Computed values

crystal & symmetry & functional & result \\
\hline
La3Ni7Au2 & #166 & r2SCAN & unscreened Drude ħω_p 2.50 eV; smallest eigenvalue of the unscreened plasma frequency tensor 2.08 eV; ħω of the lowest plasmon 9.27 eV; −Re(ε)/Im(ε) at a wavelength of 633 nm 0.08; solar absorptance of an opaque sample 40 %; T_vis of a 10 nm film 22 % \\
Y4Te3S & #166 & r2SCAN+rVV10 & unscreened Drude ħω_p 2.76 eV; smallest eigenvalue of the unscreened plasma frequency tensor 2.07 eV; ħω of the lowest plasmon 16.29 eV; −Re(ε)/Im(ε) at a wavelength of 633 nm 0.88; solar absorptance of an opaque sample 45 %; T_vis of a 10 nm film 72 % \\
V6W5Ru & #71 & r2SCAN & unscreened Drude ħω_p 6.44 eV; smallest eigenvalue of the unscreened plasma frequency tensor 6.29 eV; ħω of the lowest plasmon 12.19 eV; −Re(ε)/Im(ε) at a wavelength of 633 nm 0.07; solar absorptance of an opaque sample 35 %; T_vis of a 10 nm film 16 % \\
Y2Cu2Si3 & #63 & r2SCAN & unscreened Drude ħω_p 2.83 eV; smallest eigenvalue of the unscreened plasma frequency tensor 1.86 eV; ħω of the lowest plasmon 15.87 eV; solar absorptance of an opaque sample 48 %; T_vis of a 10 nm film 21 %; width of the hyperbolic frequency range 0.00 eV \\
Rb2AgHg & #11 & r2SCAN & unscreened Drude ħω_p 2.84 eV; smallest eigenvalue of the unscreened plasma frequency tensor 1.95 eV; ħω of the lowest plasmon 4.22 eV; width of the transparency window above the plasmon 0.20 eV; solar absorptance of an opaque sample 57 %; T_vis of a 10 nm film 49 % \\
MgPd5Te & #123 & r2SCAN & unscreened Drude ħω_p 3.38 eV; smallest eigenvalue of the unscreened plasma frequency tensor 3.00 eV; −Re(ε)/Im(ε) at a wavelength of 633 nm 0.52; solar absorptance of an opaque sample 35 %; T_vis of a 10 nm film 22 %; width of the hyperbolic frequency range 0.00 eV \\
LaNi2Ge2 & I4/mmm & r2SCAN & unscreened Drude ħω_p 4.65 eV; smallest eigenvalue of the unscreened plasma frequency tensor 4.29 eV; solar absorptance of an opaque sample 48 %; T_vis of a 10 nm film 36 %; average interband ε₂ between 800 and 2500 nm 18 \\
YZr2Rh2 & #139 & r2SCAN & unscreened Drude ħω_p 3.30 eV; smallest eigenvalue of the unscreened plasma frequency tensor 3.17 eV; ħω of the lowest plasmon 12.73 eV; solar absorptance of an opaque sample 48 %; T_vis of a 10 nm film 28 %; width of the hyperbolic frequency range 0.00 eV \\
SrPtZnAl & #160 & r2SCAN & unscreened Drude ħω_p 5.16 eV; smallest eigenvalue of the unscreened plasma frequency tensor 2.61 eV; ħω of the lowest plasmon 12.04 eV; −Re(ε)/Im(ε) at a wavelength of 633 nm 1.2; solar absorptance of an opaque sample 36 %; T_vis of a 10 nm film 51 % \\
IrCu3Zn4 & #51 & r2SCAN & unscreened Drude ħω_p 5.81 eV; smallest eigenvalue of the unscreened plasma frequency tensor 4.67 eV; ħω of the lowest plasmon 13.50 eV; −Re(ε)/Im(ε) at a wavelength of 633 nm 0.85; solar absorptance of an opaque sample 29 %; T_vis of a 10 nm film 32 % \\
Tm3Ni6Ga2 & Im-3m & r2SCAN & unscreened Drude ħω_p 2.29 eV; ħω of the lowest plasmon 14.78 eV; −Re(ε)/Im(ε) at a wavelength of 633 nm 0.50; solar absorptance of an opaque sample 38 %; T_vis of a 10 nm film 21 %; average interband ε₂ between 800 and 2500 nm 47 \\
YPdAgAu & #216 & r2SCAN & unscreened Drude ħω_p 5.97 eV; ħω of the lowest plasmon 11.30 eV; −Re(ε)/Im(ε) at a wavelength of 633 nm 2.8; solar absorptance of an opaque sample 28 %; T_vis of a 10 nm film 62 %; average interband ε₂ between 800 and 2500 nm 49 \\
Mg6GaSi2 & #71 & r2SCAN & unscreened Drude ħω_p 4.42 eV; smallest eigenvalue of the unscreened plasma frequency tensor 3.72 eV; ħω of the lowest plasmon 13.33 eV; −Re(ε)/Im(ε) at a wavelength of 633 nm 0.47; solar absorptance of an opaque sample 30 %; T_vis of a 10 nm film 16 % \\
CaMg2Zn10 & #69 & r2SCAN & unscreened Drude ħω_p 5.86 eV; smallest eigenvalue of the unscreened plasma frequency tensor 5.30 eV; ħω of the lowest plasmon 11.72 eV; −Re(ε)/Im(ε) at a wavelength of 633 nm 1.0; solar absorptance of an opaque sample 22 %; T_vis of a 10 nm film 15 % \\
YNi2Al3 & #63 & r2SCAN & unscreened Drude ħω_p 3.74 eV; smallest eigenvalue of the unscreened plasma frequency tensor 3.15 eV; ħω of the lowest plasmon 15.45 eV; solar absorptance of an opaque sample 47 %; T_vis of a 10 nm film 30 %; width of the hyperbolic frequency range 0.00 eV \\
ScZrFe4 & F-43m & r2SCAN & unscreened Drude ħω_p 3.14 eV; ħω of the lowest plasmon 9.21 eV; −Re(ε)/Im(ε) at a wavelength of 633 nm 0.12; solar absorptance of an opaque sample 41 %; T_vis of a 10 nm film 20 %; average interband ε₂ between 800 and 2500 nm 42 \\
NdNiAl & #189 & r2SCAN & unscreened Drude ħω_p 3.13 eV; smallest eigenvalue of the unscreened plasma frequency tensor 2.51 eV; ħω of the lowest plasmon 14.02 eV; solar absorptance of an opaque sample 41 %; T_vis of a 10 nm film 20 %; width of the hyperbolic frequency range 0.00 eV \\
YRhSi3 & #107 & r2SCAN & unscreened Drude ħω_p 4.42 eV; smallest eigenvalue of the unscreened plasma frequency tensor 4.08 eV; ħω of the lowest plasmon 17.54 eV; −Re(ε)/Im(ε) at a wavelength of 633 nm 0.01; solar absorptance of an opaque sample 42 %; T_vis of a 10 nm film 21 % \\
BaBiAs & #12 & r2SCAN+rVV10 & unscreened Drude ħω_p 1.81 eV; smallest eigenvalue of the unscreened plasma frequency tensor 1.49 eV; ħω of the lowest plasmon 11.16 eV; solar absorptance of an opaque sample 58 %; T_vis of a 10 nm film 39 %; width of the hyperbolic frequency range 0.00 eV \\
Y2Mg3Cu & #166 & r2SCAN & unscreened Drude ħω_p 3.52 eV; ħω of the lowest plasmon 11.60 eV; −Re(ε)/Im(ε) at a wavelength of 633 nm 0.93; solar absorptance of an opaque sample 33 %; T_vis of a 10 nm film 43 %; width of the hyperbolic frequency range 0.00 eV \\
kravtsovite (PdAg2S) & - & r2SCAN & unscreened Drude ħω_p 2.17 eV; smallest eigenvalue of the unscreened plasma frequency tensor 1.15 eV; solar absorptance of an opaque sample 57 %; T_vis of a 10 nm film 36 %; width of the hyperbolic frequency range 0.01 eV; average interband ε₂ between 800 and 2500 nm 14 \\
Ca4AgGa & #15 & r2SCAN & unscreened Drude ħω_p 2.60 eV; smallest eigenvalue of the unscreened plasma frequency tensor 2.24 eV; ħω of the lowest plasmon 10.11 eV; −Re(ε)/Im(ε) at a wavelength of 633 nm 1.0; solar absorptance of an opaque sample 33 %; T_vis of a 10 nm film 46 % \\
La3CuGa10 & #47 & r2SCAN & unscreened Drude ħω_p 3.44 eV; smallest eigenvalue of the unscreened plasma frequency tensor 2.06 eV; ħω of the lowest plasmon 13.55 eV; −Re(ε)/Im(ε) at a wavelength of 633 nm 0.01; solar absorptance of an opaque sample 41 %; T_vis of a 10 nm film 19 % \\
Pt5Ag2Zn & #139 & r2SCAN & unscreened Drude ħω_p 4.21 eV; smallest eigenvalue of the unscreened plasma frequency tensor 3.17 eV; ħω of the lowest plasmon 23.96 eV; −Re(ε)/Im(ε) at a wavelength of 633 nm 0.50; solar absorptance of an opaque sample 31 %; T_vis of a 10 nm film 17 % \\